Simulation summary

crystal  space group  method  result
GaLi2Te4Tl  I-4  SCAN+rVV10  unit cell volume (16 atoms) 501.5 Å³
Au2CuIn  I4/mmm  PET-OMat-S (machine-learned potential)  unit cell volume (8 atoms) 139.3 Å³